DFT results

compound	space group	functional	result
Li6WN4	P42/nmc	DFT-r2SCAN	Froehlich coupling parameter of the electron polaron 2.00; polaron binding energy for electrons 170 meV; e⁻ polaron eff. mass 2.6 mₑ; hole Fröhlich coupling constant 2.07; polaron binding energy for holes 175 meV; m* (hole polaron) 2.8 mₑ
Ca2LaAgF8	I4/mmm	DFT-r2SCAN	Froehlich coupling parameter of the electron polaron 3.79; polaron binding energy for electrons 207 meV; e⁻ polaron eff. mass 1.5 mₑ; average energy of the polar longitudinal-optic modes 52 meV
Ag2Cu2TiS4	I-42m	DFT-r2SCAN	Froehlich coupling parameter of the electron polaron 0.624; polaron binding energy for electrons 17 meV; e⁻ polaron eff. mass 1.4 mₑ; hole Fröhlich coupling constant 0.624; polaron binding energy for holes 16 meV; m* (hole polaron) 1.3 mₑ
PbAs2O6	P-31m	DFT-r2SCAN	Froehlich coupling parameter of the electron polaron 2.08; polaron binding energy for electrons 103 meV; e⁻ polaron eff. mass 0.56 mₑ; hole Fröhlich coupling constant 2.72; polaron binding energy for holes 138 meV; m* (hole polaron) 1.2 mₑ
cubic K3Sb	-	r2SCAN+rVV10 and r2SCAN	Froehlich coupling parameter of the electron polaron 1.31; polaron binding energy for electrons 18 meV; e⁻ polaron eff. mass 0.21 mₑ; hole Fröhlich coupling constant 6.64; average energy of the polar longitudinal-optic modes 14 meV
LaBiO2Te	I4mm	DFT-r2SCAN	Froehlich coupling parameter of the electron polaron 1.10; polaron binding energy for electrons 33 meV; e⁻ polaron eff. mass 0.27 mₑ; hole Fröhlich coupling constant 2.45; polaron binding energy for holes 75 meV
monoclinic SrAl2O4	-	DFT-r2SCAN	Froehlich coupling parameter of the electron polaron 2.89; polaron binding energy for electrons 153 meV; e⁻ polaron eff. mass 0.79 mₑ; hole Fröhlich coupling constant 9.58; average energy of the polar longitudinal-optic modes 51 meV
Mg3MoO6	R3	DFT-r2SCAN	Froehlich coupling parameter of the electron polaron 3.94; polaron binding energy for electrons 340 meV; hole Fröhlich coupling constant 4.00; polaron binding energy for holes 345 meV; average energy of the polar longitudinal-optic modes 82 meV
Hg2GeSe4	I-4	r2SCAN+rVV10 and r2SCAN	Froehlich coupling parameter of the electron polaron 0.448; polaron binding energy for electrons 6.9 meV; e⁻ polaron eff. mass 0.097 mₑ; hole Fröhlich coupling constant 1.06; polaron binding energy for holes 16 meV; m* (hole polaron) 0.63 mₑ
Hf2N2S	Immm	DFT-r2SCAN	Froehlich coupling parameter of the electron polaron 1.16; polaron binding energy for electrons 77 meV; e⁻ polaron eff. mass 0.68 mₑ; hole Fröhlich coupling constant 1.19; polaron binding energy for holes 78 meV; m* (hole polaron) 0.73 mₑ
orthorhombic GeS	Pnma	r2SCAN+rVV10 and r2SCAN	Froehlich coupling parameter of the electron polaron 0.509; polaron binding energy for electrons 19 meV; e⁻ polaron eff. mass 0.35 mₑ; hole Fröhlich coupling constant 0.807; polaron binding energy for holes 30 meV; m* (hole polaron) 1.3 mₑ
monoclinic CsSnCl3	P21/c	r2SCAN+rVV10 and r2SCAN	Froehlich coupling parameter of the electron polaron 3.98; polaron binding energy for electrons 94 meV; e⁻ polaron eff. mass 2.2 mₑ; hole Fröhlich coupling constant 5.77; average energy of the polar longitudinal-optic modes 23 meV
AgAlSiSe4	I-4	r2SCAN+rVV10 and r2SCAN	Froehlich coupling parameter of the electron polaron 0.545; polaron binding energy for electrons 17 meV; e⁻ polaron eff. mass 0.30 mₑ; hole Fröhlich coupling constant 1.16; polaron binding energy for holes 37 meV; m* (hole polaron) 1.5 mₑ
Mg2(PO4)Cl	Pna21	DFT-r2SCAN	Froehlich coupling parameter of the electron polaron 2.36; polaron binding energy for electrons 151 meV; e⁻ polaron eff. mass 0.69 mₑ; average energy of the polar longitudinal-optic modes 62 meV
Rb3SbS3	P213	r2SCAN+rVV10 and r2SCAN	Froehlich coupling parameter of the electron polaron 5.01; polaron binding energy for electrons 101 meV; hole Fröhlich coupling constant 13.8; average energy of the polar longitudinal-optic modes 19 meV
CdInSbTe	R3m	r2SCAN+rVV10 and r2SCAN	Froehlich coupling parameter of the electron polaron 0.093; polaron binding energy for electrons 1.9 meV; e⁻ polaron eff. mass 0.040 mₑ; hole Fröhlich coupling constant 0.260; polaron binding energy for holes 5.5 meV; m* (hole polaron) 0.35 mₑ
ordered inverse spinel MgIn2O4	P4122	DFT-r2SCAN	Froehlich coupling parameter of the electron polaron 1.09; polaron binding energy for electrons 75 meV; e⁻ polaron eff. mass 0.30 mₑ; average energy of the polar longitudinal-optic modes 68 meV
Sb4O5Br2	P21/c	DFT-r2SCAN	Froehlich coupling parameter of the electron polaron 3.58; polaron binding energy for electrons 121 meV; e⁻ polaron eff. mass 2.4 mₑ; hole Fröhlich coupling constant 2.95; polaron binding energy for holes 98 meV; m* (hole polaron) 1.2 mₑ
Na2BaSi2O6	P21	DFT-r2SCAN	Froehlich coupling parameter of the electron polaron 3.21; polaron binding energy for electrons 158 meV; e⁻ polaron eff. mass 0.91 mₑ; average energy of the polar longitudinal-optic modes 47 meV
Ga2GeTe	I-42d	r2SCAN+rVV10 and r2SCAN	Froehlich coupling parameter of the electron polaron 0.061; polaron binding energy for electrons 1.4 meV; e⁻ polaron eff. mass 0.048 mₑ; hole Fröhlich coupling constant 0.145; polaron binding energy for holes 3.4 meV; m* (hole polaron) 0.25 mₑ
K2LiBO3	C2	DFT-r2SCAN	Froehlich coupling parameter of the electron polaron 4.23; polaron binding energy for electrons 179 meV; e⁻ polaron eff. mass 1.5 mₑ; hole Fröhlich coupling constant 18.2; average energy of the polar longitudinal-optic modes 40 meV
Na2HPO4·H2O	P-1	DFT-r2SCAN	Froehlich coupling parameter of the electron polaron 3.06; polaron binding energy for electrons 190 meV; e⁻ polaron eff. mass 0.96 mₑ; hole Fröhlich coupling constant 18.4; average energy of the polar longitudinal-optic modes 60 meV
YScS3	Pnma	DFT-r2SCAN	Froehlich coupling parameter of the electron polaron 1.84; polaron binding energy for electrons 79 meV; e⁻ polaron eff. mass 1.8 mₑ; hole Fröhlich coupling constant 1.36; polaron binding energy for holes 58 meV; m* (hole polaron) 0.79 mₑ
Sr4OBr6	P63mc	r2SCAN+rVV10 and r2SCAN	Froehlich coupling parameter of the electron polaron 2.37; polaron binding energy for electrons 61 meV; e⁻ polaron eff. mass 0.49 mₑ; average energy of the polar longitudinal-optic modes 25 meV